Formula  Space group  Method  Electron density of states mass [m_e]  Effective density of conduction states at 300 K [per cm³]  Distance to the next conduction band [eV]  Hole mass [m_e]  Hole density of states mass [m_e]  Effective density of valence states at 300 K [per cm³]
TaMg2AcN4  #31  r2SCAN  0.48  8.4e+18  0.90  1.6  3.8  1.9e+20
Ga2Bi2Cs2O7  #164  r2SCAN  1.4  4.2e+19  0.88  35  36  5.3e+21